Simulation summary

| Crystal | Space group | Functional | Result |
|---|---|---|---|
| Ge3N8Si3 | R3 | SevenNet-0 (machine-learned potential) | unit cell volume (hexagonal axes) 445.7 Å³; number of formula units Z 3 |
| HgInNb3Ti3 | P4mm | r²SCAN | unit cell volume 146.3 Å³; number of formula units Z 1 |
| Ag2F4Zn | I4/mmm | BLYP | unit cell volume 212.0 Å³; number of atoms in the cell 14; volume per atom 15.14 Å³ |
| LiNaNb2O6 | R3 | GGA-PBE | unit cell volume (hexagonal axes) 370.6 Å³; number of formula units Z 3 |